K2O19Si8Zn2 (C2), at 300 K / r²SCAN / median v_g of heat-carrying phonons: 1.8 km/s